Calculated properties

[DFT-HSE06] Ag2GeO3 (space group P212121), Ag 3d5/2 core level: core-level binding energy referenced to the VBM = 364.53 eV
[DFT-r2SCAN] Mg3Ag4Ge (space group I4/mmm): principal component of the electric field gradient at the silver site = 1.62 ×10²¹ V/m², asymmetry parameter of the electric field gradient at Ag = 0.54, principal component of the electric field gradient at the germanium site = 6.15 ×10²¹ V/m², asymmetry parameter of the electric field gradient at Ge = 0.00, Ge NQCC (absolute value) = 29.2 MHz, highest pure quadrupole resonance frequency of germanium = 4.86 MHz